Task: estimate the r²SCAN result for Sr5Cr5O14 in No. 8.
Answer: modulus of rigidity (G) 70 GPa and Young's modulus of elasticity 177 GPa

Q: What does r²SCAN give for CaSiTeO6 in No. 149?
A: The modulus of rigidity (G) is 70.9 GPa, the Young's modulus of elasticity is 180 GPa, the Poisson's ratio is 0.27, the crystal density is 4.55 g/cm3, the bulk modulus under hydrostatic loading is 117 GPa and the universal anisotropy factor A_U is 1.2.

Q: What does r²SCAN give for Sr4RhNbO8 in No. 65?
A: The modulus of rigidity (G) is 75.2 GPa, the Young's modulus of elasticity is 191 GPa, the Poisson's ratio is 0.27, the crystal density is 5.69 g/cm3, the bulk modulus under hydrostatic loading is 141 GPa and the universal anisotropy factor A_U is 0.43.

Task: estimate the r²SCAN result for CaPdPt3B in No. 191.
Answer: modulus of rigidity (G) 61.5 GPa, Young's modulus of elasticity 164 GPa, Poisson's ratio 0.34, crystal density 12.7 g/cm3, bulk modulus under hydrostatic loading 167 GPa and universal anisotropy factor A_U 0.40

Task: estimate the r²SCAN result for Pd5Ag2Au5 in No. 12.
Answer: modulus of rigidity (G) 39.9 GPa, Young's modulus of elasticity 110 GPa, Poisson's ratio 0.38, crystal density 14.7 g/cm3, bulk modulus under hydrostatic loading 156 GPa and universal anisotropy factor A_U 1.4

Q: What does r²SCAN give for NbAl in No. 65?
A: The modulus of rigidity (G) is 75.2 GPa, the Young's modulus of elasticity is 194 GPa, the Poisson's ratio is 0.29, the crystal density is 5.97 g/cm3, the bulk modulus under hydrostatic loading is 154 GPa and the universal anisotropy factor A_U is 2.5.

Task: estimate the r²SCAN result for Sc3PdCu2 in No. 164.
Answer: modulus of rigidity (G) 40.5 GPa, Young's modulus of elasticity 108 GPa, Poisson's ratio 0.33, crystal density 5.90 g/cm3, bulk modulus under hydrostatic loading 104 GPa and universal anisotropy factor A_U 0.08

Task: estimate the r2SCAN+rVV10 result for La2Br5 in No. 11.
Answer: modulus of rigidity (G) 15.6 GPa, Young's modulus of elasticity 39.7 GPa, Poisson's ratio 0.27, crystal density 5.02 g/cm3, bulk modulus under hydrostatic loading 28.3 GPa and universal anisotropy factor A_U 0.50

Task: estimate the r²SCAN result for MnIr2 in No. 8.
Answer: modulus of rigidity (G) 136 GPa and Young's modulus of elasticity 347 GPa

Q: What does r²SCAN give for Ti2FeNiSb2 in No. 160?
A: The modulus of rigidity (G) is 80.1 GPa, the Young's modulus of elasticity is 203 GPa, the Poisson's ratio is 0.27, the crystal density is 7.40 g/cm3, the bulk modulus under hydrostatic loading is 147 GPa and the universal anisotropy factor A_U is 0.06.

Task: estimate the r²SCAN result for CaBe2As2 in P-3m1.
Answer: modulus of rigidity (G) 54.8 GPa, Young's modulus of elasticity 132 GPa, Poisson's ratio 0.21, crystal density 3.92 g/cm3, bulk modulus under hydrostatic loading 75.3 GPa and universal anisotropy factor A_U 0.43

Task: estimate the r²SCAN result for rock-salt LuTe in Fm-3m.
Answer: modulus of rigidity (G) 21.5 GPa and Young's modulus of elasticity 59 GPa

Task: estimate the r2SCAN+rVV10 result for Cu16Mg7MnSn8Te32 in No. 121.
Answer: modulus of rigidity (G) 19 GPa and Young's modulus of elasticity 52 GPa

Q: What does r²SCAN give for Y6C3Te in P21/m?
A: The modulus of rigidity (G) is 42.2 GPa, the Young's modulus of elasticity is 107 GPa, the Poisson's ratio is 0.26, the crystal density is 5.23 g/cm3, the bulk modulus under hydrostatic loading is 75.0 GPa and the universal anisotropy factor A_U is 0.15.

Q: What does r2SCAN+rVV10 give for K4P3 in No. 63?
A: The modulus of rigidity (G) is 13.6 GPa, the Young's modulus of elasticity is 33.6 GPa, the Poisson's ratio is 0.24, the crystal density is 2.02 g/cm3, the bulk modulus under hydrostatic loading is 20.9 GPa and the universal anisotropy factor A_U is 0.47.

Task: estimate the r²SCAN result for ordered NiSb0.25As0.75 in No. 187.
Answer: modulus of rigidity (G) 52 GPa and Young's modulus of elasticity 139 GPa

Q: What does r²SCAN give for Nb6IrSn in No. 200?
A: The modulus of rigidity (G) is 85.5 GPa, the Young's modulus of elasticity is 224 GPa, the Poisson's ratio is 0.31, the crystal density is 10.1 g/cm3, the bulk modulus under hydrostatic loading is 197 GPa and the universal anisotropy factor A_U is 0.34.

Task: estimate the r²SCAN result for MgPtCuAu in No. 47.
Answer: modulus of rigidity (G) 64.6 GPa, Young's modulus of elasticity 170 GPa, Poisson's ratio 0.31, crystal density 13.4 g/cm3, bulk modulus under hydrostatic loading 151 GPa and universal anisotropy factor A_U 0.51

Task: estimate the r2SCAN+U result for LaCu3Ta2Tc2O12 in No. 201.
Answer: modulus of rigidity (G) 89 GPa and Young's modulus of elasticity 233 GPa

Task: estimate the r²SCAN result for Pd4Ag5 in I4/mmm.
Answer: modulus of rigidity (G) 43.7 GPa, Young's modulus of elasticity 118 GPa, Poisson's ratio 0.35, crystal density 11 g/cm3, bulk modulus under hydrostatic loading 136 GPa and universal anisotropy factor A_U 1.2

Q: What does r²SCAN give for Mn2CrGe in No. 216?
A: The modulus of rigidity (G) is 25.8 GPa, the Young's modulus of elasticity is 71.1 GPa, the Poisson's ratio is 0.38, the crystal density is 6.66 g/cm3, the bulk modulus under hydrostatic loading is 95.7 GPa and the universal anisotropy factor A_U is 36.

Q: What does r²SCAN give for Ta3Ga2 in No. 127?
A: The modulus of rigidity (G) is 120 GPa and the Young's modulus of elasticity is 300 GPa.

Task: estimate the r²SCAN result for LaHfSbO6 in No. 163.
Answer: modulus of rigidity (G) 57.4 GPa, Young's modulus of elasticity 151 GPa, Poisson's ratio 0.32, crystal density 6.85 g/cm3, bulk modulus under hydrostatic loading 132 GPa and universal anisotropy factor A_U 0.73

Task: estimate the r2SCAN+rVV10 result for Zr4CTe5 in No. 12.
Answer: modulus of rigidity (G) 37.6 GPa, Young's modulus of elasticity 92.7 GPa, Poisson's ratio 0.23, crystal density 6.78 g/cm3, bulk modulus under hydrostatic loading 57.2 GPa and universal anisotropy factor A_U 0.21

Q: What does PBEsol give for Hf3O in No. 167?
A: The modulus of rigidity (G) is 83 GPa and the Young's modulus of elasticity is 212 GPa.

Task: estimate the r²SCAN result for Sc2SnSb in No. 63.
Answer: modulus of rigidity (G) 36.9 GPa, Young's modulus of elasticity 94.5 GPa, Poisson's ratio 0.28, crystal density 5.56 g/cm3, bulk modulus under hydrostatic loading 71.4 GPa and universal anisotropy factor A_U 1.5

Task: estimate the r²SCAN result for Ag3Se2 in No. 113.
Answer: modulus of rigidity (G) 10.5 GPa, Young's modulus of elasticity 29.9 GPa, Poisson's ratio 0.42, crystal density 6.94 g/cm3, bulk modulus under hydrostatic loading 59.1 GPa and universal anisotropy factor A_U 0.25

Q: What does r2SCAN+rVV10 give for Rb4BeP2 in No. 166?
A: The modulus of rigidity (G) is 8 GPa and the Young's modulus of elasticity is 20 GPa.

Task: estimate the r²SCAN result for YScWO6 in No. 163.
Answer: modulus of rigidity (G) 75.0 GPa, Young's modulus of elasticity 194 GPa, Poisson's ratio 0.29, crystal density 5.99 g/cm3, bulk modulus under hydrostatic loading 149 GPa and universal anisotropy factor A_U 0.49

Q: What does r²SCAN give for YCuAu4Zn2 in No. 166?
A: The modulus of rigidity (G) is 28.5 GPa, the Young's modulus of elasticity is 78.7 GPa, the Poisson's ratio is 0.38, the crystal density is 12.6 g/cm3, the bulk modulus under hydrostatic loading is 109 GPa and the universal anisotropy factor A_U is 2.9.

Task: estimate the r2SCAN+rVV10 result for In2BiTe in P-3m1.
Answer: modulus of rigidity (G) 13 GPa and Young's modulus of elasticity 34 GPa

Task: estimate the r²SCAN result for Ti9O2N4 in No. 165.
Answer: modulus of rigidity (G) 139 GPa, Young's modulus of elasticity 347 GPa, Poisson's ratio 0.25, crystal density 5.17 g/cm3, bulk modulus under hydrostatic loading 231 GPa and universal anisotropy factor A_U 0.03